monoclinic Ni₅Pd₂CoFe [Cm] by r²SCAN+rVV10 → unit cell volume 209.7 Å³, number of atoms in the cell 18, volume per atom 11.65 Å³
Cs2HfCl6 [Fm-3m] by SevenNet-l3i5 (machine-learned potential) → unit cell volume (Z = 4) 1241 Å³
hexagonal TaN [P6̄m2] by LDA → unit cell volume (2 atoms) 20.79 Å³
Ca2Pt7GaP3 [I-4m2] by r2SCAN → unit cell volume 435.5 Å³, number of atoms in the cell 26
Sr2LiAl7 [P-4m2] by HSE06 → unit cell volume 222.9 Å³, number of atoms in the cell 10, volume per atom 22.29 Å³
orthorhombic NaMgN [Ama2] by PET-MAD-S 1.6 (machine-learned potential) → unit cell volume (12 atoms) 205.5 Å³, volume per atom 17.12 Å³
Sr2CdAs2 [Cmc21] by r²SCAN+rVV10 → unit cell volume 570.2 Å³, number of formula units Z 4
SmScO3 [Pnma] by vdW-DF-cx → unit cell volume 251.0 Å³, number of formula units Z 4
orthorhombic PtIr₂Cr₃Zr₆ [Cmmm] by PBEsol (remark: doubtful: it relaxed to a cell whose proportions differ from the given one's by over 8%) → unit cell volume 407.3 Å³, number of atoms in the cell 24
orthorhombic ordered Al₀.₇₅Ga₀.₂₅P [Amm2] by PBEsol → unit cell volume (16 atoms) 342.5 Å³, volume per atom 21.40 Å³
monoclinic IrRhO₄ [P2₁/c] by r2SCAN → unit cell volume 126.0 Å³, number of formula units Z 2
monoclinic Ti₁₆Sn₇O₄₈C [C2/m] by r²SCANh → unit cell volume (144 atoms) 1560 Å³
tetragonal AgSO₄ [I4̄] by r²SCAN+D4 → unit cell volume (Z = 2) 157.3 Å³, volume per atom 13.11 Å³
monoclinic ReCs₂F₇ [C2/c] by r2SCAN → unit cell volume (Z = 4) 740.8 Å³
orthorhombic Zn₁₂CoMn [Cmmm] by PBE → unit cell volume 422.2 Å³, number of formula units Z 2, volume per atom 15.08 Å³
L12 Fe₃Ge by MACE-MPA-0 (machine-learned potential) → unit cell volume 48.81 Å³, number of formula units Z 1, volume per atom 12.20 Å³
MnTiO3 [R3c] by r2SCAN → unit cell volume (hexagonal axes, 30 atoms) 319.5 Å³
orthorhombic SnPbZn₂Rb₄ [Amm2] by r2SCAN → unit cell volume 639.0 Å³, number of formula units Z 2
AlCl3 [R-3c] by PET-OMAD-S (machine-learned potential) → unit cell volume (hexagonal axes) 480.5 Å³, number of formula units Z 6
cubic NiRhNb₆ [Pm3̄] by MACE-MPA-0 (machine-learned potential) → unit cell volume (Z = 1) 134.6 Å³
trigonal Zn₂HgRb₃F₉ [P3̄m1] by r2SCAN → unit cell volume (Z = 1) 228.8 Å³
TiNb [Fd-3m] by LAK → unit cell volume (16 atoms) 297.3 Å³
monoclinic SbGa₃Se₄Te₂ [Cm] by PET-MAD-S 1.6+D3(BJ) (machine-learned potential) → unit cell volume (Z = 2) 573.1 Å³
α-AlF3 [R-3c] by LDA → unit cell volume (hexagonal axes) 232.6 Å³, number of atoms in the cell 24
MnP-type IrSi [Pnma] by PBEsol → unit cell volume (8 atoms) 112.3 Å³
hexagonal NiCuV [P6̄m2] by HISS → unit cell volume (3 atoms) 35.35 Å³
orthorhombic MoTiSi₄ [F222] by PBE → unit cell volume 332.6 Å³, number of formula units Z 4
Sc2Ti3N4 [P-3m1] by optB88-vdW → unit cell volume 101.5 Å³, number of atoms in the cell 9, volume per atom 11.28 Å³
hexagonal InS [P6₃/mmc] by LDA → unit cell volume (8 atoms) 201.4 Å³, volume per atom 25.18 Å³
monoclinic OsCs₂O₂Cl₄ [C2/m] by r²SCANh → unit cell volume 489.3 Å³, number of atoms in the cell 18
Ru3Ir2PdNi6 [Pmm2] by PET-OMat-S (machine-learned potential) → unit cell volume 151.7 Å³, number of formula units Z 1, volume per atom 12.64 Å³
orthorhombic Bi₂Se₃ [Immm] by r²SCAN+rVV10 → unit cell volume 304.4 Å³, number of atoms in the cell 10